Calculated properties

At the r2SCAN+rVV10 with HSE06 band edges level, a substitutional I impurity at the Te site (ITe) in 2H-molybdenum(IV) telluride (P6₃/mmc, hexagonal) (in the growth regime where the defect forms most readily) shows a defect formation energy with E_F halfway between the VBM and CBM of 1.54 eV. At the GFN1-xTB (tight binding) level, tetragonal Au1 Nb7 (P4/mmm, tetragonal) (remark: without LO-TO splitting) shows an ω_max(Γ) of 197 cm⁻¹.